Calculated properties

Q: What does r²SCAN give for trigonal CoMnS₂ (space group P-3m1)?
A: The maximum on-site magnetic moment is 4.18 Bohr magnetons, the μ0M is 0.37 T and the magnetic energy difference ΔE = E_other − EFM (lowest-energy other order) is -94 meV per magnetic atom.

Task: estimate the r²SCAN result for CeCoSi3 (space group I4mm).
Answer: maximum on-site magnetic moment 0.65 Bohr magnetons, μ0M 0.00 T, absolute DOS spin polarization at EF 0.0 % and magnetic energy difference ΔE = E_other − EFM (lowest-energy other order) -9 meV per magnetic atom